First-principles data

[r2SCAN, from the optical spectrum] C40 NbGe2: free-carrier plasma energy = 3.41 eV
[HSE] monoclinic YSiSe3 [P2_1/c]: computed direct gap E_g^dir = 2.82 eV, computed electronic band gap E_g with SOC included = 2.71 eV
[r²SCAN] orthorhombic TaSr2Li3N4 [Pnnm]: highest longitudinal-optic (LO) polar mode frequency = 823 cm^-1
[r²SCAN] Ba2Sn3Ge [Pmm2]: mean atomic volume = 34 Å³/atom
[DD-r2SCANH with spin-orbit coupling] monoclinic NbBiO4 [Cc]: offset of the lowest direct gap above the band gap computed with DD-r²SCANH = 0.23 eV
[r²SCAN] LaCuMnSe3 [P21/m]: 5d orbital population per La atom (occupied states) = 1.8, 4f orbital population per La atom (occupied states) = 0.2, occupied La 4f band center relative to the valence band maximum = -1.73 eV, 3d orbital population per Cu atom (occupied states) = 9.7, occupied Cu 3d band center relative to the valence band maximum = -2.16 eV, 3d orbital population per Mn atom (occupied states) = 5.3
[LDA] rhombohedral Te2Se [R3m], -1% biaxial strain in the (0001) plane: mean atomic volume = 29 Å³/atom
[r2SCAN+rVV10] cubic HfO2(110) with a tetragonal InGaP2(100) [zincblende (110)] overlayer: work of separation = 0.959 J m-2, closest atomic contact across the interface = 1.81 Å, interface dipole = 2.41 eV
[r2SCAN+rVV10] Cr(110) on top of spinel-type ZnAl2O4(001) (remark: this method failed a lab check: a work of adhesion's change between two substrates): work of separation = 1.54 J m-2, W_ad (capped at 2γ_metal) = 1.54 J m-2, contact angle (CA) = 121 °
[GGA-PBEsol] hexagonal Tc8BC [P-6m2]: bulk elastic modulus = 335 GPa
[r²SCAN] InGaAl4P6 [P3m1], -3% biaxial strain in the (0001) plane, other dimensions held: computed lowest direct bandgap = 2.176 eV
[r²SCAN] AgZn4 [Immm]: small-sphere absorption in water over the 400–700 nm range = 8.0 μm²/μm³, small-sphere absorption in water over the 700–1350 nm range = 1.6 μm²/μm³